Task: estimate the revTPSS result for CuAu-ordered InCuS₂ (+1.5% (110) biaxial strain).
Answer: strain energy E_s 1.387 meV atom⁻¹ and mean in-plane stress σ_∥ (positive = tensile) 0.833 GPa

Task: estimate the r²SCAN result for orthorhombic Zn₃AuHf (space group No. 62).
Answer: EFG V_zz (Hf) 20.3 ×10²¹ V/m², η of the EFG at Hf 0.75, Hf NQCC (absolute value) 1651 MHz and highest zero-field quadrupole resonance frequency of the Hf nuclei 333 MHz

Q: What does r²SCAN give for Nb2AlC MAX phase (space group P63/mmc)?
A: The avg. imaginary dielectric constant from band-to-band transitions (800–2500 nm) is 19.9, the mean absorption cross section per unit volume of a small sphere in water at wavelengths from 700 to 1350 nm is 5.8 μm² per μm³ and the mean absorption cross section per unit volume of a small sphere in water at wavelengths from 400 to 700 nm is 11.1 μm² per μm³.

Task: estimate the r²SCAN result for monoclinic Cr₂MnSe₄ (space group No. 12).
Answer: m_e* at 18° from the ab-plane normal 1.9 m0, electron effective mass along the b axis 2.0 m0 and effective mass m_n* for electrons 18° away from the a axis 2.3 m0

Task: estimate the r2SCAN+rVV10 result for a (105)-oriented surface of tetragonal Al₄La₅Br₄ (space group No. 140) (Br termination above Br (out of AlBr), La (out of La₃Al₂), La, AlBr, Br, La₂Al₂ (out of La₃Al₂), Br, La, AlBr, Al (out of AlBr), La and La₃Al₂).
Answer: WF 3.33 eV

Task: estimate the r²SCAN result for monoclinic GaCuSrF₆ (space group No. 5).
Answer: 46 component of the elastic stiffness tensor in Voigt notation 10.1 GPa

Q: What does r2SCAN+rVV10 give for C17H38N4O3 (space group P1)?
A: The mean Bader atomic volume of carbon is 7.6 Å3, the mean Bader atomic volume of hydrogen is 6.4 Å3, the mean Bader atomic volume of oxygen is 16.4 Å3 and the mean Bader atomic volume of nitrogen is 10.2 Å3.

Q: What does r²SCAN give for RbTlCr2O8 (space group P-3)?
A: The basal-plane hole effective mass is 4.0 m0 and the c-axis hole mass m_h,c is 4.7 m0.

Task: estimate the vdW-DF-C09 result for a (110)-oriented surface of cubic MnKRbF₆ (space group No. 216) (slab thickness = 8.8 Å).
Answer: surface electron affinity (EA) 4.61 eV

Task: estimate the r2SCAN+rVV10 with HSE06 band edges result for the La(Hg) defect in monoclinic Cd₂HgS₃ (space group No. 9) (at the defect's most favorable μ limit) (remark: further charges may be stable).
Answer: charge-state +1 formation energy (E_F at the VB maximum) 0.22 eV and charge-state 0 formation energy (E_F at the VB maximum) 1.73 eV

Task: estimate the r²SCAN result for a (101)-oriented surface of tetragonal Al₂PdRu (space group No. 123).
Answer: surface energy σ 2.29 J m⁻²

Task: estimate the r2SCAN+rVV10 result for La3Al2I2 (space group C2/m).
Answer: elastic shear modulus 23.4 GPa, Young modulus 58.9 GPa, Poisson's ratio σ 0.26, crystal density 5.29 g/cc, K 40.8 GPa and universal elastic anisotropy index 0.61